Computed values

compound & space group & case & method & energy relative to the R3m order [meV/atom] \\
\hline
Cs2K2CdAsP & R-3m & R-3m atomic arrangement with 0% mixed pairs & HSE06 & 0.035 \\